At the DFT (r2SCAN) level, VWMo [#8] shows a formation energy of -0.11 eV per atom. At the DFT (r2SCAN) level, Sr2Pd4InSn3 [#115] shows a formation energy of -0.74 eV per atom.